Calculated properties

With r²SCAN, we obtain for SrNbON (P6$_3$mc) a unit cell volume of 103.7 Å³ and a number of atoms in the cell of 8.

Calculations on YCuSe$_2$ (P3m1) with GGA-PBEsol yield a volume of the unit cell (4 atoms) of 89.19 Å³.

With r²SCAN, we obtain for CaCu2Al2 (P4/nmm) a volume of the conventional unit cell (Z = 2) of 177.9 Å³ and a volume per atom of 17.79 Å³.

Calculations on NbTiN$_2$ (R3m) with GGA-PBEsol yield a cell volume (hexagonal axes) of 149.2 Å³, a number of formula units Z of 3 and a volume per atom of 12.44 Å³.